* ReMnGe2 [P21]: r2SCAN meta-GGA (remark: the magnetic order is undecided) largest atomic magnetic moment 3.33 μ_B, μ_0M_s 0.00 T, absolute value of the spin polarization at E<sub>F</sub> 0.00 %, E(lowest non-FM order) − E(FM) -3 meV per magnetic atom